DFT results

compound & symmetry & case & method & remark & result \\
\hline
Ba2HfAs3 & Cmcm, orthorhombic & - & r2SCAN+rVV10 & - & average QTAIM charge of Ba 1.33 e; average QTAIM charge of Hf 1.69 e; average QTAIM charge of As -1.45 e \\
SrCo2Al9 & P6/mmm & - & DFT-r2SCAN & - & second-order elastic constant C11 173 GPa; second-order elastic constant C12 57.6 GPa; second-order elastic constant C13 44.9 GPa; second-order elastic constant C33 180 GPa; second-order elastic constant C44 78.0 GPa \\
Na10SrSn12 & I-43m, cubic & - & DFT-r2SCAN & - & density of states effective mass for electrons 2.4 m_e; effective conduction band density of states (300 K) 9.1e+19 per cm³; energy separation to the next conduction band 0.25 eV; effective hole mass 1.1 m_e; DOS effective mass m*_DOS (holes) 4.6 m_e; valence band effective density of states Nv at 300 K 2.5e+20 per cm³ \\
Sr6PdPt & Amm2 & - & r2SCAN+rVV10 & - & number of electrons in occupied 4d states per Pd atom 9.7; occupied Pd 4d band center relative to the Fermi level -2.83 eV; number of electrons in occupied 5d states per Pt atom 9.6; occupied Pt 5d band center relative to the Fermi level -2.92 eV \\
CsCuS4 & P212121, orthorhombic & - & r2SCAN+rVV10 & - & convex hull distance ΔE_hull 5 meV/atom; E_coh per atom 3.42 eV per atom; mass density 3.53 g/cm³ \\
Mg2CoZn2Hg & C2/m, monoclinic & cell parameters taken from Mg2CoZn2Cu & DFT-HSE06 & - & lowest optical-branch frequency at the BZ center (negative for an imaginary mode) 41.69 1/cm \\
HgCdGeSe4 & I-4, tetragonal & - & r2SCAN+rVV10 & - & second-order elastic constant C11 58.3 GPa; second-order elastic constant C12 38.6 GPa; second-order elastic constant C13 28.1 GPa; second-order elastic constant C33 45.7 GPa; second-order elastic constant C44 22.5 GPa; second-order elastic constant C66 32.6 GPa \\
Mn2BrCl3 & C2/m, monoclinic & - & r2SCAN+U+rVV10 shifted to the HSE06 gap & - & static refractive index n(0) 1.85; ε∞ 3.43; refractive index n (λ = 589 nm) 1.89; Δn(λ → ∞) 0.045; birefringence value (Δn) at λ = 589 nm 0.050; νd 37 \\
V2O5 & C2/m, monoclinic & - & DFT-r2SCAN & - & frequency of the most intense IR-active phonon 497 1/cm; intensity of the strongest infrared line 3915 km/mol; total infrared intensity 11973 km/mol; frequency of the highest polar LO mode 1108 1/cm \\
Sc4CGa2 & I4/mmm & - & mBEEF & - & mean atomic volume 20 A^3/atom \\
La3ONS2 & C2/m, monoclinic & P_S center, crystallographic site 4i, (x, y, z) = (0.37, 0, 0.52) & r2SCAN with HSE06 band edges & further charges may be stable & number of unpaired electrons (q = +2) 1; number of unpaired electrons (q = +1) 0.00; number of unpaired electrons (q = -1) 0.00 \\
SrCaZn2As3 & C2/m & - & DFT-r2SCAN & - & computed band-gap energy 0.5 eV \\
C6H16Cl4N4Pt & P21/c & - & r2SCAN+rVV10 & - & minimum nitrogen–hydrogen bond distance d_min 1.01 angstrom; minimum hydrogen–carbon bond distance d_min 1.09 angstrom; minimum nitrogen–carbon bond distance d_min 1.31 angstrom; minimum nitrogen–platinum bond distance d_min 2.03 angstrom; minimum platinum–chlorine bond distance d_min 2.33 angstrom \\
NaAu(IO3)4 & P1 & Na on Au's site & r2SCAN with HSE06 band edges & further charges may be stable & zero-phonon line for electron capture in charge state -1 1.81 eV; Franck–Condon relaxation energy on electron trapping by the -1 charge state 1.56 eV; avg. phonon energy (e⁻ capture at q = -1) 56 meV; classical barrier height Eb for radiationless electron capture at defect charge -1 0.01 eV \\
Cu(C10H10N4)(NO3)2 & P-1, triclinic & - & DFT-HSE06 & - & computed band-gap energy 3.7 eV \\
Hf2ZnGa & Fm-3m, cubic & - & vdW-DF3-opt2 & - & mean atomic volume 18 A^3/atom \\